Calculated properties

VBO$_{4}$ [C222$_{1}$, #20] by r²SCAN+U -> formation enthalpy -2.4 eV per atom
Ba4FeRuO8 [Cmmm] by r²SCAN+U and HSE06 -> wavenumber of the highest-lying longitudinal polar phonon 640 cm⁻¹
BiSnBS$_{4}$ [P2$_{1}$, #4] by r²SCAN + SOC -> S (undoped, 900 K) 150 uV/K
Ba6Ga5N [R-3c], (10-11) surface, ending in half a plane of N over Ga by r2SCAN -> surface energy 0.6 J m-2